First-principles data

## MnSn2 (I4/mcm)
DFT (r2SCAN) results
theoretical density: 7.68 g cm⁻³
cohesive energy of the solid: 3.23 eV/atom
N(E_F): 0.36 per eV per atom

## orthorhombic Nb5B6 (Cmmm, #65)
DFT (r2SCAN) results
theoretical density: 7.40 g cm⁻³
E_compound − E_competing phases: 0 meV per atom
cohesive energy of the solid: 7.14 eV/atom
N(E_F): 0.27 per eV per atom

## trigonal Au2Sb4Te3 (P-3m1, #164)
DFT (r2SCAN) results
theoretical density: 8.49 g cm⁻³
E_compound − E_competing phases: 98 meV per atom
cohesive energy of the solid: 2.66 eV/atom
N(E_F): 0.40 per eV per atom

## CsAu2P (P4/nmm)
r2SCAN+rVV10 results
theoretical density: 8.15 g cm⁻³
cohesive energy of the solid: 3.42 eV/atom

## orthorhombic Rb2NaCuCl4 (Fddd, #70)
DFT-PBE results
theoretical density: 2.63 g cm⁻³
E_compound − E_competing phases: 103 meV per atom
cohesive energy of the solid: 2.96 eV/atom

## cubic Sc2FeAl (Fm-3m, #225)
DFT (r2SCAN) results
theoretical density: 3.86 g cm⁻³
cohesive energy of the solid: 4.28 eV/atom
N(E_F): 0.537 per eV per atom

## hexagonal YV6Sn6 (P6/mmm, #191)
r2SCAN+rVV10 results
theoretical density: 7.75 g cm⁻³
E_compound − E_competing phases: -2 meV per atom
cohesive energy of the solid: 4.51 eV/atom
N(E_F): 0.31 per eV per atom

## tetragonal KInCl4 (I4_1/a, #88)
DFT (r2SCAN) results
theoretical density: 2.71 g cm⁻³
E_compound − E_competing phases: 9 meV per atom
cohesive energy of the solid: 3.11 eV/atom

## rhombohedral Eu2AlTaO6 (R-3, #148)
DFT-PBE results
theoretical density: 8.41 g cm⁻³
cohesive energy of the solid: 6.43 eV/atom

## ZnIn2SeS2 (P3m1)
r2SCAN+rVV10 results
theoretical density: 4.78 g cm⁻³
E_compound − E_competing phases: 115 meV per atom
cohesive energy of the solid: 3.30 eV/atom

## monoclinic arsenic dioxide (C2/c, #15)
DFT (r2SCAN) results
theoretical density: 5.67 g cm⁻³
E_compound − E_competing phases: 96 meV per atom
cohesive energy of the solid: 3.99 eV/atom

## tetragonal CsCd4Sb2I3 (P-4m2, #115)
r2SCAN+rVV10 results
theoretical density: 5.13 g cm⁻³
E_compound − E_competing phases: 40 meV per atom
cohesive energy of the solid: 2.18 eV/atom

## triclinic SnTaO2F3 (P-1, #2)
r2SCAN+rVV10 results
theoretical density: 5.66 g cm⁻³
E_compound − E_competing phases: 73 meV per atom
cohesive energy of the solid: 5.72 eV/atom

## cubic LiCuSb (F-43m, #216)
DFT-PBEsol results
theoretical density: 6.01 g cm⁻³
N(E_F): 0.37 per eV per atom

## rhombohedral RaSeCl6 (R-3m, #166)
r2SCAN+rVV10 results
theoretical density: 3.99 g cm⁻³
E_compound − E_competing phases: 39 meV per atom
cohesive energy of the solid: 2.91 eV/atom

## tetragonal iodine (I4_1/amd, #141)
DFT-PBE results
theoretical density: 4.75 g cm⁻³
E_compound − E_competing phases: 112 meV per atom
cohesive energy of the solid: 1.20 eV/atom
N(E_F): 0.50 per eV per atom
experimental value: I (Cmce): cohesive energy = 1.107 eV per atom (sublimation enthalpy at 298 K); I (orthorhombic, Cmce): density = 4.94 g/cm³ (293 K)

## cubic Pd2CuZn (Fm-3m, #225)
DFT (r2SCAN) results
theoretical density: 10.51 g cm⁻³
E_compound − E_competing phases: -17 meV per atom
cohesive energy of the solid: 3.81 eV/atom
N(E_F): 0.16 per eV per atom

## Ge2TeSe (R3m)
r2SCAN+rVV10 results
theoretical density: 5.81 g cm⁻³
E_compound − E_competing phases: 57 meV per atom
cohesive energy of the solid: 3.42 eV/atom

## monoclinic antimony sulfide (C2/m, #12)
DFT (r2SCAN) results
theoretical density: 4.18 g cm⁻³
E_compound − E_competing phases: 70 meV per atom
cohesive energy of the solid: 3.02 eV/atom
experimental value: Sb2S3 (Pnma): cohesive energy = 3.12 eV per atom (heats of formation); Sb2S3 (stibnite, Pnma): density = 4.65 g/cm³

## monoclinic cobalt ditelluride (C2/m, #12)
r2SCAN+rVV10 results
theoretical density: 8.03 g cm⁻³
E_compound − E_competing phases: 16 meV per atom
cohesive energy of the solid: 3.51 eV/atom
N(E_F): 0.32 per eV per atom
experimental value: CoTe2 (marcasite, Pnnm): density = 8 g/cm³ (from X-ray cell), cohesive energy = 3.1 eV per atom (atomization enthalpy at 298 K, emf cell)

## KTaB2O6 (Pmn21)
DFT (r2SCAN) results
theoretical density: 4.16 g cm⁻³
E_compound − E_competing phases: 13 meV per atom
cohesive energy of the solid: 6.59 eV/atom

## tetragonal KCuF2 (I4_1/amd, #141)
DFT (r2SCAN) results
theoretical density: 3.58 g cm⁻³
E_compound − E_competing phases: 231 meV per atom
cohesive energy of the solid: 3.63 eV/atom

## cubic rhodium triarsenide (Im-3, #204)
DFT-PBE results
theoretical density: 6.93 g cm⁻³
E_compound − E_competing phases: -59 meV per atom
cohesive energy of the solid: 4.09 eV/atom
N(E_F): 0.01 per eV per atom
experimental value: density = 7.21 g/cm³ (skutterudite, 298 K, X-ray density)

## B2 strontia
DFT-PBE results
theoretical density: 5.59 g cm⁻³
E_compound − E_competing phases: 413 meV per atom
cohesive energy of the solid: 4.67 eV/atom
experimental value: SrO (Fm-3m): cohesive energy = 240 kcal/mol; SrO (cubic, Fm-3m): density = 5.1 g/cm³ (298 K)